Ta₂Ru₄ZnSn (space group No. 123) by HSE06 → cell volume 120.3 Å³, number of formula units Z 1
Ge₂Al₂O₅ (space group No. 164) by rev-vdW-DF2 → unit cell volume (Z = 1) 100.5 Å³
Mg₂PdPt₄Zn₃ (space group No. 25) by r2SCAN → conventional cell volume 291.2 Å³, number of formula units Z 2, volume per atom 14.56 Å³
Cu₂FeInF₇ (space group No. 74) by PBE+U → unit-cell volume (Z = 4) 622.6 Å³
Pb2CoPO6 (space group Fm-3m) by MS-B86bl → unit cell volume 447.5 Å³, number of formula units Z 4, volume per atom 11.19 Å³
Pb₄SbBiO (space group No. 107) by HSE06 → unit-cell volume 407.2 Å³, number of atoms in the cell 14
NaCaP (space group No. 216) by PBEsol → cell volume 302.7 Å³, number of atoms in the cell 12, volume per atom 25.23 Å³
InAl₃P₃As (space group No. 6) by GFN1-xTB (tight binding) → unit cell volume 180.8 Å³, number of formula units Z 1
Cs₂GeCl₅F (space group No. 107) by r²SCAN+rVV10 → cell volume V (Z = 2) 507.2 Å³, volume per atom 28.18 Å³
post-perovskite magnesium metasilicate by r2SCAN → unit cell volume 162.0 Å³, number of formula units Z 4, volume per atom 8.100 Å³
Ti₅GeSb₂ (space group No. 140) by PBEsol → cell volume (Z = 4) 546.8 Å³
RbNa₂H₃ (space group No. 71) by MACE-MPA-0 (machine-learned potential) → conventional cell volume (Z = 2) 221.9 Å³
Ba₂InSbO₆ (space group No. 225) by HSE06 → volume of the conventional unit cell (Z = 4) 566.3 Å³, volume per atom 14.16 Å³
Tl₂Zn₃Se₄ (space group No. 72) by r²SCAN+rVV10 → volume of the unit cell (36 atoms) 897.1 Å³
InZrCu4 (space group F-43m) by MACE-MPA-0 (machine-learned potential) → unit-cell volume (Z = 4) 354.1 Å³
WCrO₆ (space group No. 6) by rVV10 (remark: doubtful) → conventional cell volume 98.54 Å³, number of atoms in the cell 8, volume per atom 12.32 Å³
Ba₂CuF₆ (space group No. 64) by r2SCAN → unit cell volume 540.0 Å³, number of formula units Z 4
InGa₃Al₂As₄N₂ (space group No. 8) by WC → unit cell volume 459.5 Å³, number of formula units Z 2
Ca₅Ir₃S₄O₈ (space group No. 38) by SevenNet-l3i5 (machine-learned potential) → unit cell volume (Z = 2) 612.9 Å³, volume per atom 15.32 Å³
V2MoTe6 (space group C2/m) by BEEF-vdW → unit cell volume 477.2 Å³, number of atoms in the cell 18
NaCl-type americium(II) oxide by r2SCAN → volume of the unit cell 128.2 Å³, number of formula units Z 4
HfNb₅C₆ (space group No. 12) by r2SCAN → volume of the unit cell (24 atoms) 274.3 Å³, volume per atom 11.43 Å³
CdI2-type hafnium(IV) sulfide by r²SCAN+rVV10 → unit cell volume (3 atoms) 66.73 Å³
TaNbO₅ (space group No. 6) by optB88-vdW → conventional cell volume (Z = 1) 99.58 Å³, volume per atom 14.23 Å³